First-principles data

| Crystal | Symmetry | Case | Method | Adsorption energy of O by RPBE [eV] |
|---|---|---|---|---|
| TbNb2Al4 | I4/mmm | (110) surface | RPBE | -2.111 |